Simulation summary

TiZnCu2S4 in I-4 by r2SCANh → calculated minimum direct band gap 1.95 eV, volumetric mass density 4.05 g cm⁻³